Calculated properties

Crystal	Space group	Theory	E_f [eV/atom]
orthorhombic Ti2FeIr2CuGa2	I222, #23	PET-OMat-S (machine-learned potential)	-0.56
tetragonal Ba2Cu3O4Cl2	I4/mmm, #139	rev-vdW-DF2	-1.67
tetragonal LuBiV2O8	I-4m2, #119	GGA-PBEsol	-2.55
rhombohedral SrMgPd4Sb2	R-3m, #166	r²SCAN	-0.69
trigonal Al3B19N16	P-3m1, #164	r²SCAN	-1.12
ilmenite NaBiO3	R-3	HSEsol	-1.16
Cu7Ge	Fm-3m	BEEF-vdW	0.01
CsZr28Se30	Pmm2	r²SCAN	-1.54